Simulation summary

compound	symmetry	system	experiment	theory	remark	result
trigonal MgGeSe₂	#164	-	-	HSE06 + SOC	-	σ/τ at zero doping and T = 900 K 0.0026 ×10¹⁸ per Ω m s
tetragonal CaPd₈Pt₄	#139	-	-	r2SCAN	-	ρλ product along the least favorable axis 14.7 ×10⁻¹⁶ Ω m²
Rb2SnI2Br4	I4/mmm	-	-	r2SCAN+rVV10	-	shortest Sn–Br bond length 2.63 Å; shortest Sn–I bond length 2.83 Å; shortest Rb–I bond length 3.84 Å
α-SnS	#62	-	band gap 1.1 eV (orthorhombic, approximate)	HSE06+D3	-	theoretical energy band gap 0.93 eV
rhombohedral NiPd₁₂Cu₆	#148	-	-	r2SCAN	-	Ni magnetic moment 1.23 μB
triclinic C₁₄H₁₀N₄O₆S	#2	-	-	r2SCAN+rVV10	-	theoretical energy band gap 1.73 eV
tetragonal MgIn₂Sn	#99	-	-	HSE06	-	theoretical energy band gap 0.00 eV
monoclinic Ag₆Te₂Se	#12	hole carriers	-	r2SCAN + SOC	The undoped crystal's own electrons and holes change the coefficient by 10 μV/K or more up to 10¹⁹ per cm³ at 300 K, up to 10²⁰ at 600 K and up to 10²⁰ at 900 K, and the second set's often at heavier doping and lower temperature too. Those values, of which some even have their sign reversed, hang on the gap, and on giving electrons and holes the same relaxation time. r2SCAN usually makes a gap too narrow. HSE06 gives these bands a gap of 0.07 eV	Seebeck coefficient at 900 K and a carrier concentration of 1e+18 cm⁻³ -46 μV/K; Seebeck coefficient at 900 K and a carrier concentration of 1e+19 cm⁻³ -15 μV/K; Seebeck coefficient at 900 K and a carrier concentration of 1e+20 cm⁻³ 163 μV/K; Seebeck coefficient at 900 K and a carrier concentration of 1e+21 cm⁻³ 103 μV/K
Mg2ZnWN4	I-42m	electrons	-	HSE06 + SOC	-	maximum PF/τ at 300 K 5.5 ×10¹⁰ W/(m K² s); maximum PF/τ at 600 K 14 ×10¹⁰ W/(m K² s); maximum PF/τ at 900 K 25 ×10¹⁰ W/(m K² s)
tetragonal FrNa₂TaSe₄	#121	-	-	r2SCAN+rVV10	-	effective mass of electrons 1.10 m_0
rhombohedral Ba₃Ru₂O₉	#167	-	-	HSE06	-	theoretical Eg^dir 0.68 eV
(CuₓP₁₋ₓ)₂O (x = 0.75)	#224	random solid solution	-	r2SCAN	The cell didn't keep the structure that is given, since its atoms moved up to 2.7 Å from their sites and it was strained by 6%, so its values are those of a distorted form	mixing enthalpy -216.6 meV per atom; enthalpic interaction parameter -1.733 eV per shared site; mass density 5.14 g/cc; (V − V_Vegard)/V_Vegard 4.7 %
X1-Y₂SiO₅	-	Hᵢ center	-	r2SCAN with HSE06 band edges	-	ε(+1/-1) − Ev 4.15 eV; Ec − ε(+1/-1) 2.37 eV
C4H10CuN12	P21/c	-	-	r2SCAN+rVV10	-	Nv at 300 K 2.8e+20 cm^-3; ΔE to next VB (same spin) 0.00 eV; energy distance to the opposite-spin VBM 0.32 eV
Sr4Sb2O	I4mm	-	-	LDA	doubtful: it includes the strain energy of another functional's geometry	E_f -1.73 eV per atom
tetragonal ordered Sr₀.₀₅Ca₀.₉₅(115) surface	#123	top layer SrCa₁₉, then SrCa₁₉	-	r2SCAN	-	isotropic part of the surface stress tensor (positive for tension) -0.1 N/m